{"compound": "Cu2Mn2Ca3Sb4", "space_group": "No. 164", "method": "r2SCAN meta-GGA", "mean Bader basin volume V_Bader of Ca [Å³]": 14.7, "mean Bader basin volume V_Bader of Mn [Å³]": 16.6, "mean Bader basin volume V_Bader of Cu [Å³]": 19.3, "mean Bader basin volume V_Bader of Sb [Å³]": 38.8}
{"compound": "alpha-quartz silicon(IV) oxide", "space_group": "No. 154", "system": "Zr_{Si}–K_{i}", "method": "HSE06 hybrid DFT", "remark": "the host may rearrange around Zr_Si–K_i(-1); Zr_Si–K_i(-1) may not be converged", "(+/−) thermodynamic transition level above the valence band edge [eV]": 6.48, "(+/−) thermodynamic transition level below the conduction band edge [eV]": 1.30}
{"compound": "Ca2V(HPO4)2(PO4)·H2O", "space_group": "C2/c", "method": "r2SCAN+U", "MFA critical temperature T_c [K]": 3.7, "θ_CW [K]": 3.7, "magnon band width [meV]": 1.9}
{"compound": "ZnAuSrBa", "space_group": "No. 216", "method": "r2SCAN meta-GGA", "imaginary part of the interband dielectric function at 0.5 eV": 76, "imaginary part of the interband dielectric function at 0.75 eV": 25, "imaginary part of the interband dielectric function at 1 eV": 16, "imaginary part of the interband dielectric function at 1.25 eV": 11, "imaginary part of the interband dielectric function at 1.5 eV": 9.1, "imaginary part of the interband dielectric function at 2 eV": 8.5}
{"compound": "Ga2Al2IrCo3", "space_group": "No. 47", "method": "optB86b-vdW", "average DOS within approximately ±0.4 eV of the Fermi level [states/eV per atom]": 0.499, "spin polarisation of the electronic states near the Fermi level [%]": 3.64, "largest atomic spin magnetic moment [μB]": 0.144}
{"compound": "SnGa4Ag5", "space_group": "No. 12", "method": "r2SCAN meta-GGA", "average Ag Bader charge [e]": -0.13, "average Ga Bader charge [e]": 0.15, "average Sn Bader charge [e]": 0.06}
{"compound": "PdCoP2O7", "space_group": "No. 5", "method": "r2SCAN+U", "theoretical smallest direct gap [eV]": 0.99}
{"compound": "SnRh", "space_group": "No. 191", "system": "(10-10) face", "method": "r2SCAN meta-GGA", "workfunction [eV]": 4.25}
{"compound": "strontium tin oxide", "space_group": "No. 74", "system": "n-type carriers", "method": "r2SCAN+SOC", "300 K Seebeck coefficient when doped to 1e+18 carriers per cubic centimeter [uV/K]": -353, "300 K Seebeck coefficient when doped to 1e+19 carriers per cubic centimeter [uV/K]": -168, "300 K Seebeck coefficient when doped to 1e+20 carriers per cubic centimeter [uV/K]": -47}
{"compound": "In7Sn2", "space_group": "P-31m", "system": "-0.8% biaxial strain in the (11-20) plane", "method": "HSE06 hybrid DFT", "cell volume per atom [Å³/atom]": 26.6}
{"compound": "C16H10BrNO3", "space_group": "No. 2", "method": "r2SCAN+rVV10", "E above hull [meV per atom]": 275, "atomisation energy per atom [eV per atom]": 5.36, "mass density [g/cc]": 1.83}
{"compound": "Mo10Ag6O33", "space_group": "P-1", "system": "neodymium-for-silver substitution, site 2i at 0.16 0.48 0.21", "method": "DD-RSH-CAM", "remark": "further charges may be stable; 4f levels left out", "(2+/+) thermodynamic transition level above the valence band edge [eV]": 2.98, "(2+/+) thermodynamic transition level below the conduction band edge [eV]": 1.27}
{"compound": "FrCeSe2", "space_group": "R-3m", "method": "r2SCAN+rVV10", "average Fr Bader charge [e]": 0.78, "average Ce Bader charge [e]": 1.82, "average Se Bader charge [e]": -1.30}
{"compound": "pentabismuth heptaoxide nitrate", "space_group": "No. 14", "method": "r2SCAN meta-GGA", "electron effective mass at 7° from the c axis [m_e]": 2.2, "m_e* along b [m_e]": 6.5, "electron mass in a direction 7° away from the perpendicular to the b–c plane [m_e]": 8.7}
{"compound": "NiCo2Hf3", "space_group": "No. 65", "method": "r2SCAN meta-GGA", "bare plasma frequency ω_pl [eV]": 3.43, "rms Fermi velocity ⟨v_F²⟩^(1/2) [×10⁵ m/s]": 3.52, "ρ_0 × λ [×10⁻¹⁶ Ω m²]": 15.9, "smallest intraband plasma frequency [eV]": 1.92, "maximum plasma energy ħω_p [eV]": 4.29, "ρλ product along the best axis [×10⁻¹⁶ Ω m²]": 10.3}
{"compound": "VCrO3", "space_group": "No. 148", "method": "r2SCAN+U", "average phonon frequency of the Cr atoms [cm⁻¹]": 313, "average phonon frequency of the V atoms [cm⁻¹]": 297, "average phonon frequency of the O atoms [cm⁻¹]": 471}